First-principles data

## MnFeSb (P63mc, no. 186)
r²SCAN results
cell volume (Z = 2): 98.76 Å³

## Cd4Se3S (P-43m, no. 215)
r²SCAN results
cell volume: 223.6 Å³
number of formula units Z: 1
volume per atom: 27.95 Å³

## Nb7Ge (I4/mmm, no. 139)
GGA-PBEsol results
cell volume: 274.2 Å³
number of formula units Z: 2
volume per atom: 17.14 Å³

## V4SeS8I4 (P4/nmm, no. 129)
r2SCAN+rVV10 results
cell volume (Z = 2): 964.9 Å³

## Ta2Mo3 (I4/mmm, no. 139)
r²SCAN results
cell volume: 164.3 Å³
number of formula units Z: 2

## MgZn2O3 (Imm2)
GGA-PBEsol results
cell volume (Z = 2): 142.1 Å³

## LiI (Fm-3m, no. 225)
MACE-MPA-0 (machine-learned potential) results
cell volume: 221.6 Å³
number of atoms in the cell: 8

## NbV (Pm-3m, no. 221)
rSCAN results
remark: doubtful
cell volume (Z = 1): 31.84 Å³

## Zn8SeTe7 (Pmm2, no. 25)
GGA-PBEsol results
cell volume (16 atoms): 435.0 Å³

## TaPtSi (Pnma)
GGA-PBEsol results
cell volume: 179.1 Å³
number of atoms in the cell: 12

## rocksalt AlAs (Fm-3m, no. 225)
GGA-PBE results
cell volume: 149.5 Å³
number of atoms in the cell: 8

## Fe3Co2Pt (P-3m1, no. 164)
SevenNet-0 (machine-learned potential) results
cell volume: 73.65 Å³
number of atoms in the cell: 6

## NbTiMo4 (Cmmm)
HSE results
cell volume: 189.3 Å³
number of formula units Z: 2
volume per atom: 15.78 Å³

## Mg3Fe2H14 (Pm, no. 6)
r²SCAN results
cell volume: 137.2 Å³
number of formula units Z: 1

## Sc5Ag4Al (P4/mmm, no. 123)
GGA-PBEsol results
cell volume (Z = 1): 192.9 Å³

## La5YO9 (Cm)
MACE-MPA-0 (machine-learned potential) results
cell volume (30 atoms): 483.4 Å³
volume per atom: 16.11 Å³

## CsLi2Cl3 (Cmcm, no. 63)
MACE-MPA-0+D3(BJ) (machine-learned potential) results
cell volume (24 atoms): 631.8 Å³
volume per atom: 26.33 Å³

## C20H20Br2CuN4O4 (P-1, no. 2)
r2SCAN+rVV10 results
cell volume: 509.5 Å³
number of atoms in the cell: 51

## WMoO6 (P-43m)
HSE results
cell volume (32 atoms): 444.8 Å³

## 2H-Ag
r²SCAN results
cell volume: 34.68 Å³
number of atoms in the cell: 2

## As3P (P-3m1, no. 164)
r2SCAN+D3(BJ) results
cell volume (Z = 2): 190.4 Å³
volume per atom: 23.80 Å³

## Al2PSb (R3m)
optB88-vdW results
cell volume (hexagonal axes): 604.7 Å³
number of formula units Z: 6
volume per atom: 25.20 Å³

## CaLa2Mg (Immm)
r²SCAN results
cell volume (Z = 2): 278.9 Å³

## Zr3Pd4BiAs3 (I222, no. 23)
HSE results
cell volume (22 atoms): 464.6 Å³

## TiSiO4 (I-4m2)
rigid-ion Morse (force field) results
cell volume: 122.1 Å³
number of atoms in the cell: 12

## PbBrCl (P-62m, no. 189)
r2SCAN+rVV10 results
cell volume: 240.1 Å³
number of atoms in the cell: 9

## InGaSbAs (P4/nmm, no. 129)
r2SCAN+SOC results
cell volume: 191.3 Å³
number of atoms in the cell: 8

## RbICl2 (R-3m)
LDA results
cell volume (hexagonal axes): 352.8 Å³
number of atoms in the cell: 12

## Mn5Co (Cmmm, no. 65)
r²SCAN results
cell volume (12 atoms): 163.0 Å³

## TiAg2Al (Fm-3m)
r²SCAN results
cell volume: 262.8 Å³
number of atoms in the cell: 16

## Ag4TeSe3S2 (Cm, no. 8)
r²SCAN results
cell volume: 488.6 Å³
number of atoms in the cell: 20

## In3Te2Se2 (C2/m, no. 12)
r2SCAN+rVV10 results
cell volume (14 atoms): 390.9 Å³